Calculated properties

compound	space group	theory	result
Ti6Ir5Cu intermetallic	Cmmm	DFT-r2SCAN	DOS(E_F) (with SOC) 0.79 per eV per atom; E_coh with spin-orbit coupling 6.12 eV/atom
MnIr3 intermetallic	Pmmm	DFT-r2SCAN	DOS(E_F) (with SOC) 0.73 per eV per atom; E_coh with spin-orbit coupling 5.81 eV/atom
Ca4Au5Zn2 intermetallic	P2/m	DFT-r2SCAN	DOS(E_F) (with SOC) 0.39 per eV per atom
RaCuOsO5 (radium copper osmium oxide)	C2/c	r²SCAN+U	DOS(E_F) (with SOC) 0.28 per eV per atom
CaAuAl2 intermetallic	Cmcm	DFT-r2SCAN	DOS(E_F) (with SOC) 0.31 per eV per atom
Mg5Ga4Bi intermetallic	P4/mmm	DFT-r2SCAN	DOS(E_F) (with SOC) 0.37 per eV per atom
Y2Cu2Bi intermetallic	P4/mbm	DFT-r2SCAN	DOS(E_F) (with SOC) 0.43 per eV per atom
Ir2In2Ga intermetallic	Immm	DFT-r2SCAN	DOS(E_F) (with SOC) 0.35 per eV per atom